Calculated properties

r2SCAN predicts that RaBi2F8 (C2/m) has a radium electric field gradient (V_zz) of 8.56 ×10²¹ V/m², a η of the EFG at Ra of 0.27, a bismuth electric field gradient (V_zz) of 5.89 ×10²¹ V/m², a η of the EFG at Bi of 0.04, a magnitude of the Bi quadrupole coupling constant of 60.1 MHz and a highest ν_NQR(Bi) of 10.0 MHz.
r2SCAN+D3(BJ)-ATM gives a neutral Zn-on-Te antisite (site 5 of 5) in Mg2Zn4SeTe5 (P3m1) (36-atom cell) a largest atomic spin magnetic moment of 0.218 μ_B.
HSE06 + spin-orbit coupling gives free carriers (electrons) in SnNb3S6 (P6_322) a thermopower S with 1e+18 carriers/cm³ at 900 K of 33 uV/K, a thermopower S with 1e+19 carriers/cm³ at 900 K of 33 uV/K, a thermopower S with 1e+20 carriers/cm³ at 900 K of 34 uV/K and a thermopower S with 1e+21 carriers/cm³ at 900 K of 42 uV/K.
r2SCAN predicts that NaMgZnF6 (P4_2nm) has a (ρλ)_max (worst transport axis) of 111 ×10⁻¹⁶ Ω m² and a charge-current spin polarization P_j of -100 %.